[r²SCAN] tetragonal Pd5AgP (P4/mmm, #123): ZPE-induced relative change in equilibrium volume = 0.44 % of volume, average atomic volume at room temperature = 15.47 Å³ per atom, density at room temperature = 10.29 g/cm3, bulk modulus without zero-point or thermal effects = 165 GPa, bulk modulus K at T = 0 K = 161 GPa, bulk modulus K at room temperature = 154 GPa
[r²SCAN] PrPdIn (P-62m): mean ε2 over 800–2500 nm (interband only, no Drude term) = 29
[r²SCAN+rVV10] orthorhombic PbS (011) (Pnma, #62), Pb termination above S: isotropic surface stress f (tensile positive) = 0.3 N/m
[r²SCAN] Ti6IrZn (Pm-3): shear modulus μ = 49 GPa, E = 133 GPa
[PBE0] AlN, complex of Zn incorporated on the Al sublattice and Y incorporated on the Al sublattice: ε(+/0) − Ev = 0.54 eV, acceptor ionization energy (0/-) = 1.44 eV
[r²SCAN] tetragonal InAlMoO6 (P42nm, #102): average Bader volume per In atom = 11.3 Å³, average Bader volume per Al atom = 3.2 Å³, average Bader volume per Mo atom = 8.4 Å³, average Bader volume per O atom = 12.5 Å³
[r²SCAN+U] triclinic Mn3Fe2Ti(PO4)6 (P1, #1): P 3p orbital occupancy per atom = 1.0, P 3p-band center vs. VBM (occupied states) = -6.26 eV, O 2p orbital occupancy per atom = 5.0, O 2p-band center vs. VBM (occupied states) = -4.07 eV
[r²SCAN] orthorhombic Na5OsO4N (Cmcm, #63): c-axis hole effective mass = 3.8 m_0, hole effective mass along a = 43 m_0
[r²SCAN+U+rVV10] monoclinic CrRhBr6 (C2, #5), at 600 K: third- to second-order force ratio F3/F2 in percent at classical thermal displacements = 23, four-phonon scattering as a percentage of all scattering of heat-carrying phonons = 13, percentage contribution of tunneling to thermal conductivity = 4
[r²SCAN] orthorhombic K3Cu2O4 (Cmcm, #63), at 300 K: 50% quantile of the κL-weighted phonon frequency distribution for a 100 nm grain size = 68 cm⁻¹, 90% quantile of the κL-weighted phonon frequency distribution for a 100 nm grain size = 356 cm⁻¹
[r²SCAN] alpha-NiS (10-11): surface energy = 0.87 J m-2
[r²SCAN + SOC] Ba4CaZr5O15 (P4/mmm): hole-band spin splitting = 0.00 meV, k-linear spin-splitting coefficient of the valence band = 0.00 eV Å, CB spin splitting = 0.00 meV, k-linear conduction-band spin-splitting coefficient = 0.00 eV Å
[r²SCAN+rVV10] trigonal NaInGa2Br8 (P-3, #147): absolute value of eQV_zz/h at the indium nucleus = 1.12 MHz, highest ν_NQR(In) = 0.186 MHz, principal EFG component Vzz at the Ga site = -0.51 ×10²¹ V/m², asymmetry parameter of the electric field gradient at Ga = 0.00, absolute value of eQV_zz/h at the gallium nucleus = 2.11 MHz, highest ν_NQR(Ga) = 1.05 MHz
[r²SCAN] orthorhombic ErAsSe (Pnma, #62), at 300 K: frequency ω at which the normalized cumulative κL reaches 50% = 79 cm⁻¹, frequency ω at which the normalized cumulative κL reaches 90% = 144 cm⁻¹
[HSE] triclinic NaPO3 (P-1, #2): electronic dielectric constant = 2.25, index of refraction = 1.50, double refraction = 0.030, sub-bandgap reflectance = 0.040, electronic polarizability volume = 4.43 Å³ per formula unit [experimental value: NaPO3 (amorphous): refractive index = 1.48 (at 546.1 nm)]
[r²SCAN+rVV10] Imm2 Cu2SnTe3(010) on I4/m Ba2CaWO6(001), fit 2: minimum interfacial distance = 1.93 Å, interface dipole potential = 2.45 eV